| Crystal | Symmetry | Functional | Remark | Result |
|---|---|---|---|---|
| Sr4Co3RuO12 | No. 58 | r2SCAN+U | the magnetic order is undecided | magnetic moment 13.0 μB per formula unit |
| B2 CoFe | Pm-3m | r2SCAN | - | magnetic moment per formula unit 4.76 μB |
| Mg4AlPS4 | No. 82 | r2SCAN | - | total magnetic moment per formula unit 0.00 μB |
| Ba24NiZr5O36 | No. 147 | r2SCAN | - | total spin moment per formula unit 0.00 μB |
| La2CoZnTe | No. 123 | r2SCAN+rVV10 | - | net magnetic moment 0.00 μB per formula unit |
| MnMo3Sb4O4F36 | No. 1 | r2SCAN+U+rVV10 | the magnetic order is undecided | total magnetic moment 1.00 μB/formula unit |
| CsGaOF2 | No. 57 | r2SCAN | - | magnetic moment 0.00 μB/formula unit |
| DyCuOSe | P4/nmm | optPBE-vdW | other calculations of this phase find no net moment | magnetic moment 4.97 μB/formula unit |